First-principles data

* PbCdBr2I2 (#12): rVV10 unit-cell volume (12 atoms) 433.7 Å³
* θ-alumina: rigid-ion Morse (force field) unit-cell volume 178.7 Å³, number of formula units Z 4
* SrZrO3 (strontium zirconate) (#160): DFT (PBE) unit-cell volume (hexagonal axes) 219.0 Å³, number of formula units Z 3
* Co2GaGe2 (P-3m1): DFT (PBE) unit-cell volume 69.90 Å³, number of atoms in the cell 5, volume per atom 13.98 Å³
* Y2ZrN3 (I4/mmm): DFT (r2SCAN) unit-cell volume (12 atoms) 163.8 Å³, volume per atom 13.65 Å³
* CeHf (#166): TPSS unit-cell volume (hexagonal axes) 145.3 Å³, number of atoms in the cell 6
* K2Sb4S7 (C2/c): r²SCAN+rVV10 unit-cell volume (52 atoms) 1399 Å³
* AgSn4Te4I (#87): r²SCAN+rVV10 unit-cell volume 625.4 Å³, number of formula units Z 2
* BaCu4P2 (C2/m): DFT-LDA unit-cell volume 226.6 Å³, number of formula units Z 2
* PtS2 (platinum disulfide) (#205): GFN1-xTB (tight binding) unit-cell volume 213.5 Å³, number of atoms in the cell 12
* Co2NiO3 (#164): SevenNet-l3i5 (machine-learned potential) (remark: not the ground state; doubtful: it relaxed to a cell whose proportions differ from the given one's by over 8%) unit-cell volume (6 atoms) 58.13 Å³, volume per atom 9.688 Å³
* BaMgSi (#62): DFT (r2SCAN) unit-cell volume 333.4 Å³, number of formula units Z 4